compound & space group & theory & remark & result \\
\hline
C8H6Br2I3S6 & Cmcm & r²SCAN+rVV10 & - & energy above the ground-state hull 207 meV/atom; cohesive energy 3.95 eV atom⁻¹; theoretical density 2.95 g/cm3; ΔE_f with SOC 0.106 eV atom⁻¹ \\
Sc4NiRh2 & #166 & r2SCAN & metallic, and in good metals electrons carry most of the heat & Pugh's ratio B/G 2.61; longitudinal speed of sound 5.38 km/s; transverse wave speed c_T 2.71 km/s; mean sound velocity v_m 3.04 km/s; Debye characteristic temperature 343 K; κ_min 0.87 W/(m·K) \\